formula  space group  functional  remark  total spin moment [μB/formula unit]
MoCdTlF6  No. 163  r2SCAN+U  -  3.00
Ni5Ag3  Fmmm  DFT-LDA  another spin order may be lower  2.16
CdSiTe3  No. 162  r2SCAN+D3  -  0.00
Fe19Ga3GeTe4  Pmm2  r²SCAN  -  51.87